First-principles data

Calculations on Ti₂HfScN₄ [C2/m, monoclinic] with r2SCAN yield a unit cell volume of 335.0 Å³, a number of formula units Z of 4 and a volume per atom of 10.47 Å³.

With r2SCAN, we obtain for AuNi₂Fe [Pmmm, orthorhombic] a unit cell volume of 50.92 Å³ and a number of formula units Z of 1.

Calculations on ScGeSbTe₄ [Cmme, orthorhombic] with revPBE yield a unit cell volume (Z = 4) of 903.6 Å³ and a volume per atom of 32.27 Å³.

With r2SCAN, we obtain for Pt₂YMg [P4/mmm, tetragonal] (remark: doubtful: it relaxed to a cell whose proportions differ from the given one's by over 8%) a unit cell volume (4 atoms) of 73.75 Å³ and a volume per atom of 18.44 Å³.

Calculations on Mg2SnSiP4 [I-4] with PBEsol yield a unit cell volume of 363.5 Å³ and a number of formula units Z of 2.

With r2SCAN, we obtain for KNiSnO4 [C2/m] a unit cell volume of 402.4 Å³ and a number of atoms in the cell of 28.

With LDA, we obtain for ScCoGa5 [P4/mmm] a unit cell volume (7 atoms) of 105.0 Å³ and a volume per atom of 14.99 Å³.

With r2SCAN, we obtain for Hg₂GeTe₄ [I4̄, tetragonal] a unit cell volume (14 atoms) of 470.3 Å³.

With PBEsol, we obtain for MgSrBa [Imma, orthorhombic] a unit cell volume of 531.4 Å³ and a number of formula units Z of 4.

Calculations on Ni₂PdTi₃ [P4/mmm, tetragonal] with r2SCAN yield a unit cell volume of 84.09 Å³, a number of atoms in the cell of 6 and a volume per atom of 14.01 Å³.

With PBEsol, we obtain for Ca₂LiNaCl₆ [R3, rhombohedral] a unit cell volume (hexagonal axes) of 727.7 Å³ and a number of formula units Z of 3.

Calculations on FeCo5 [Cmmm] with PET-OMat-S (machine-learned potential) yield a unit cell volume (Z = 2) of 132.2 Å³.

With rigid-ion Morse (force field), we obtain for γ-lithium iron(III) oxide a unit cell volume (Z = 4) of 134.2 Å³.

With PBEsol, we obtain for CaYIr2 [P4/mmm] a unit cell volume of 76.72 Å³ and a number of atoms in the cell of 4.

Calculations on Hf₃MgN₄ [C2/m, monoclinic] with r2SCAN yield a unit cell volume of 181.1 Å³, a number of atoms in the cell of 16 and a volume per atom of 11.32 Å³.

With HSE06+D3, we obtain for Ge₂TeSe [R3̄m, rhombohedral] a unit cell volume (hexagonal axes) of 275.9 Å³ and a number of formula units Z of 3.

With HSE06, we obtain for CoNi2Al [R-3m] a unit cell volume (hexagonal axes) of 142.9 Å³ and a number of formula units Z of 3.

With r2SCAN, we obtain for wadeite-type SnRb₂Si₃O₉ a unit cell volume (30 atoms) of 428.1 Å³.

Calculations on Zr₂Ti₂N₃ [C2/m, monoclinic] with r2SCAN yield a unit cell volume of 170.8 Å³, a number of atoms in the cell of 14 and a volume per atom of 12.20 Å³.

With r2SCAN, we obtain for In2NP [R3m] a unit cell volume (hexagonal axes) of 244.6 Å³, a number of atoms in the cell of 12 and a volume per atom of 20.39 Å³.

Calculations on spinel Mn ferrite with RPBE yield a unit cell volume (Z = 8) of 626.6 Å³.

With r2SCAN, we obtain for PtTi₂ [I4/mmm, tetragonal] a unit cell volume (Z = 2) of 95.16 Å³.

With r2SCAN+rVV10, we obtain for CuLaRaS₃ [Cmcm, orthorhombic] a unit cell volume (Z = 4) of 615.6 Å³.

Calculations on Li₃Cl₂I [I4/mmm, tetragonal] with PBEsol yield a unit cell volume of 240.6 Å³, a number of formula units Z of 2 and a volume per atom of 20.05 Å³.